Simulation summary

r2SCAN run on Ag3Se2 [P-421m] finished: E_above_hull = 50 meV atom⁻¹, cohesive energy = 2.81 eV/atom, density of states at the Fermi level = 0.92 per eV per atom, unenhanced Sommerfeld coefficient γ = 10.85 mJ/(mol K²), mass density = 6.94 g/cc
r2SCAN run on Sc2Ta [C2/m] finished: E_above_hull = 119 meV atom⁻¹, cohesive energy = 5.22 eV/atom, density of states at the Fermi level = 0.81 per eV per atom, unenhanced Sommerfeld coefficient γ = 5.73 mJ/(mol K²), mass density = 6.89 g/cc, energy of formation including the spin-orbit interaction = 0.114 eV/atom
r2SCAN run on Gd5Ru19P12 [P-62m] finished: E_above_hull = 0.0 meV atom⁻¹, cohesive energy = 5.93 eV/atom, density of states at the Fermi level = 0.43 per eV per atom, unenhanced Sommerfeld coefficient γ = 36.7 mJ/(mol K²), mass density = 9.54 g/cc
r2SCAN run on Ti4GaN2 [Cmcm] finished: E_above_hull = 31 meV atom⁻¹, cohesive energy = 5.83 eV/atom, density of states at the Fermi level = 0.43 per eV per atom, unenhanced Sommerfeld coefficient γ = 7.14 mJ/(mol K²), mass density = 5.56 g/cc
r2SCAN+rVV10 run on Au2AlTe3 [Cc] finished: E_above_hull = 86 meV atom⁻¹, cohesive energy = 3.32 eV/atom, density of states at the Fermi level = 0.42 per eV per atom, unenhanced Sommerfeld coefficient γ = 5.94 mJ/(mol K²), mass density = 7.52 g/cc, energy of formation including the spin-orbit interaction = -0.164 eV/atom
PBEsol+DMFT run on WCuIrRh [I-4m2] finished: Sommerfeld coefficient γ = 4.000 mJ/(mol K²)
r2SCAN run on W2C (tungsten hemicarbide) [P-31m] finished: E_above_hull = 127 meV atom⁻¹, cohesive energy = 7.84 eV/atom, density of states at the Fermi level = 0.54 per eV per atom, unenhanced Sommerfeld coefficient γ = 3.84 mJ/(mol K²), mass density = 16.85 g/cc, energy of formation including the spin-orbit interaction = 0.030 eV/atom; vs experimental value: W2C (hexagonal): cohesive energy = 8.44 eV per atom (atomization energy from thermochemical data at 298 K), density = 17.15 g/cm³ (X-ray); W2C (phase not stated): formation enthalpy = -6.3 kcal/mol (298 K, combustion calorimetry)
r2SCAN+rVV10 run on amorphous Zn0.62W0.2Ga0.18Ox (remark: a learned potential made the glass) finished: vibrational contribution to the entropy at 300 K = 2.71 k_B per atom, E_ZPE = 65.6 meV atom⁻¹